## NiSnS2O8 (space group C2/m, no. 12)
r2SCAN+U results
conduction-band density-of-states effective mass: 14 m_e
effective density of states in the conduction band at 300 K: 1.3e+21 cm^-3
separation between the lowest conduction band and the next one of the same spin: 0.02 eV
effective hole mass: 3.2 m_e
density of states effective mass of holes: 5.7 m_e
N_V (300 K): 3.4e+20 cm^-3

## Cu2Pd3La2 (space group Cmcm, no. 63)
r2SCAN results
V/N: 20.2 Å3/atom

## WMn2 (space group C2/m, no. 12)
PBEsol results
ρ_calc: 13.00 g/cc
average nearest-neighbor distance ⟨d_NN⟩: 2.487 angstrom
unit-cell parameter a: 9.438 angstrom
cell length b: 2.968 angstrom
unit-cell parameter c: 5.643 angstrom
conventional unit-cell parameter β: 108.3 degrees

## InAuLa4 (space group P2_1/m, no. 11)
r2SCAN results
mean atoms-in-molecules (AIM) charge on La: 0.93 e
mean atoms-in-molecules (AIM) charge on Au: -1.97 e
mean atoms-in-molecules (AIM) charge on In: -1.75 e

## α-titanium aluminium carbide 312
r2SCAN results
resistivity–mean free path product along the worst axis: 64.5 ×10⁻¹⁶ Ω m²

## melilite-type MnSr2Ge2O7(100) slab, O termination above Sr, from the bulk band edges
HSE06 results
surface IP: 6.50 eV

## phosphorus(III) iodide(10-10) slab (space group P6_3, no. 173)
r2SCAN results
specific surface energy: 0.05 J m-2

## GeO2 (space group Ima2)
r2SCAN results
min. optical phonon freq. at Γ (imag. as negative): 79.10 1/cm

## Pt6TiZr (space group P6_3/mmc, no. 194)
r2SCAN results
spectral width of the hyperbolic region: 0.00 eV
C*_ab: 2
L*: 81.7
redness (a*): -1
CIELAB b*: -2
minimum plasma energy over polarizations: 1.39 eV

## MnTl3Rb3Cl8 (space group R-3m, no. 166)
r2SCAN+U+rVV10 results
N_V (300 K): 7.2e+20 cm^-3
VB1–VB2 splitting in the spin channel of the VBM: 0.00 eV
ΔE to VB top of opposite spin: 0.10 eV

## Mo5W3 (space group Im-3m, no. 229)
r2SCAN results
plasma energy: 7.52 eV
√⟨v_F²⟩: 8.17 ×10⁵ m/s
resistivity–mean free path product (ρλ): 7.44 ×10⁻¹⁶ Ω m²

## BiNi2BP2O10 (space group P21/m)
r2SCAN+U results
bulk modulus K: 121 GPa

## AlSiTe (space group R-3m)
HSE06 with spin-orbit coupling where it matters, over all directions results
average electron effective mass: 0.67 m_e

## HfSeH2 (space group Pmn2_1, no. 31), +2% uniaxial strain along [100]
r2SCAN results
energy relative to the unstrained structure: 3.127 meV per atom
σ_uniaxial (tensile > 0): 4.113 GPa

## Cu2AuF8 (space group C2/m)
r2SCAN+rVV10 results
hull distance: 157 meV per atom
cohesive energy per atom: 3.15 eV atom⁻¹
ρ_calc: 5.51 g/cc
formation enthalpy with spin-orbit coupling: -1.415 eV atom⁻¹

## aluminum orthoniobate (space group Pbcn, no. 60)
r2SCAN results
Fröhlich polaron coupling constant for holes: 3.42
binding energy of the hole polaron: 300 meV
mean longitudinal optical phonon energy: 83 meV

## SnGaCa (space group P6_3/mmc, no. 194)
r2SCAN results
mean imaginary dielectric constant ε₂ due to interband transitions at wavelengths of 800 to 2500 nm: 7.9

## Al2GaAg2 (space group P-3m1, no. 164)
r2SCAN results
size of the Al NMR quadrupolar coupling C_Q: 3.83 MHz
highest nuclear quadrupole resonance frequency of aluminum: 1.15 MHz

## PdIr5La8 (space group I-4, no. 82)
r2SCAN results
rigidity modulus: 18.6 GPa
modulus of elasticity in tension: 51.2 GPa
ν: 0.37
ρ_calc: 9.84 g/cc
bulk modulus: 68.0 GPa
elastic anisotropy index Aᵁ: 0.91

## Ir15Pd2Ag15S32 (space group P2/m, no. 10)
r2SCAN results
ΔH_f: -0.38 eV atom⁻¹

## C (space group Fd-3m), +2.4% uniaxial strain along [111], other dimensions held
r2SCAN results
average nearest-neighbor distance ⟨d_NN⟩: 1.546 angstrom
minimum first-shell distance around C: 1.546 angstrom
largest C–ligand distance in the first coordination shell: 1.579 angstrom

## In2TeS5 (space group Pnma, no. 62)
r2SCAN+rVV10 results
magnetic moment: 0.00 μ_B/atom

## Zr2SnPtTe8 (space group P3m1)
TM results
remark: doubtful: it includes the strain energy of another functional's geometry
ΔH_f: -0.61 eV atom⁻¹

## Al3CuCo (space group P3m1, no. 156)
r2SCAN results
V/N: 13.9 Å3/atom

## RhKF6 (space group R-3, no. 148)
r2SCAN results
remark: without LO-TO splitting
highest optical phonon frequency at Γ: 640 1/cm

## OsY4Br4 (space group C2/c, no. 15), at 300 K
r2SCAN+rVV10 results
cubic anharmonic force as a percentage of the harmonic force at classical thermal displacements: 15
percentage contribution of four-phonon processes to the scattering of heat-carrying phonons: 5
wave-like tunneling share of κ_L in percent: 10

## Eu(BF4)2 (space group C2/m)
r2SCAN results
hull distance: 0.0 meV per atom
cohesive energy per atom: 5.39 eV atom⁻¹
ρ_calc: 4.27 g/cc

## CoLaSi (space group P4/nmm, no. 129)
r2SCAN+rVV10 results
average self-force constant of La: 117 N/m
average self-force constant of Co: 159 N/m
average self-force constant of Si: 167 N/m

## Sn3Ni12Fe (space group P4/mmm, no. 123)
r2SCAN results
resistivity–mean free path product along the worst axis: 45.2 ×10⁻¹⁶ Ω m²
charge-current spin polarization P_j: 63 %

## C8H20N22O6 (space group P-1, no. 2)
r2SCAN+rVV10 shifted to the HSE06 gap results
static refractive index n(0): 1.76
ion-clamped dielectric constant: 3.11
RI at 589 nm: 1.81
optical anisotropy Δn in the long-wavelength limit: 0.336
589 nm birefringence: 0.392
Abbe coefficient: 21

## rock-salt AgCl (space group Fm-3m), (311) surface, ending in half a plane of Ag over Cl, from the bulk band edges
r2SCAN results
surface IP: 6.39 eV
measured: AgCl (Fm-3m): surface ionisation energy = 6 eV (photoemission threshold)

## Al4CoLa2Ge2 (space group I4/mmm, no. 139)
r2SCAN results
plasma energy: 2.87 eV
√⟨v_F²⟩: 4.72 ×10⁵ m/s
resistivity–mean free path product (ρλ): 32.9 ×10⁻¹⁶ Ω m²
plasma frequency along the direction where it is lowest: 1.24 eV
maximum Drude plasma frequency: 3.40 eV
product of resistivity and electron mean free path along the most favourable axis: 23.7 ×10⁻¹⁶ Ω m²